Simulation summary

According to r2SCAN+U, NiFeIrO6 [P-31c] has a Ni local moment of -1.59 μ_B, a Fe local moment of 3.87 μ_B, an Ir local moment of 0.75 μ_B and an O local moment of 0.20 μ_B.